{"compound": "W2SiGe3", "space_group": "Amm2", "system": "(010) surface, 9.4 Å film", "method": "DFT (LDA)", "remark": "doubtful: it includes the strain energy of another functional's geometry", "surface energy γ [J m⁻²]": 2.12}
{"compound": "AsTa", "space_group": "I4_1md", "system": "(001) facet", "method": "r2SCAN+rVV10", "surface energy γ [J m⁻²]": 2.59}
{"compound": "CuS2Y", "space_group": "Pnma", "system": "(101) facet", "method": "r2SCAN+rVV10", "surface energy γ [J m⁻²]": 0.71}
{"compound": "WMoN2", "space_group": "Pnnm", "system": "(100) surface, 4.9 Å film", "method": "PET-OMAD-S (machine-learned potential)", "surface energy γ [J m⁻²]": 1.81}
{"compound": "Cu", "space_group": "Fm-3m", "system": "(110) surface, 6.3 Å film", "method": "DFT (PBEsol)", "surface energy γ [J m⁻²]": 1.88, "experiment": "Cu (Fm-3m): mean surface energy = 1.65 J/m²"}
{"compound": "NiPt2Zn", "space_group": "P4/mmm", "system": "(100) facet", "method": "DFT (PBE)", "surface energy γ [J m⁻²]": 1.73}
{"compound": "AuBiCuSn", "space_group": "P3m1", "system": "(11-20) facet, 6.7 Å film", "method": "DFT (PBEsol)", "remark": "doubtful: it includes the strain energy of another functional's geometry", "surface energy γ [J m⁻²]": 0.74}
{"compound": "antiferrodistortive O3SrTi", "system": "(100) facet, 5.5 Å film", "method": "PET-OMAD-S (machine-learned potential)", "surface energy γ [J m⁻²]": 0.96}
{"compound": "SrCl2", "space_group": "Pnnm", "system": "(100) surface, 6.6 Å film", "method": "PET-OMAD-S+D3(BJ) (machine-learned potential)", "surface energy γ [J m⁻²]": 0.38}
{"compound": "Heusler GeLiPd2", "space_group": "Fm-3m", "system": "(110) facet, 6.4 Å film", "method": "DFT (PBEsol)", "surface energy γ [J m⁻²]": 1.03}
{"compound": "AuCu3-type YIn3", "space_group": "Pm-3m", "system": "(110) surface", "method": "DFT (PBE)", "surface energy γ [J m⁻²]": 0.77}
{"compound": "BiLiRh", "space_group": "Pnma", "system": "(101) facet", "method": "r2SCAN+rVV10", "surface energy γ [J m⁻²]": 0.71}